Simulation summary

At the DFT-r2SCAN level, rhombohedral SnSbTe<sub>2</sub> (space group R-3m) shows a net magnetic moment of 0.00 μB per formula unit.
At the DFT-r2SCAN level, tetragonal LaCoSi (space group P4/nmm) shows a net magnetic moment of 0.00 μB/formula unit.
At the DFT-r2SCAN level, monoclinic CaMgMn<sub>2</sub>O<sub>4</sub> (space group Pc) shows a total magnetic moment per formula unit of 0.00 μB.
At the DFT-r2SCAN level, orthorhombic SrCaMgSi<sub>2</sub>O<sub>7</sub> (space group Cmm2) shows a net magnetic moment of 0.00 μB/formula unit.
According to HSEsol, triclinic Tl<sub>2</sub>Hg<sub>4</sub>AlBr<sub>3</sub>Cl<sub>6</sub> (space group P-1) has a magnetic moment of 0.00 μB/formula unit.
According to DFT-r2SCAN, Ba2Co2Al2F3 (space group P4/nmm) has a magnetic moment of 0.00 μB/formula unit.
At the DFT-PBE level, CsBiSn2O6 (space group P4/mmm) shows a total spin moment of 0.00 μB/formula unit.
At the DFT-r2SCAN level, orthorhombic Nb<sub>2</sub>BN (space group Cmcm) shows a net magnetic moment of 0.00 μB/formula unit.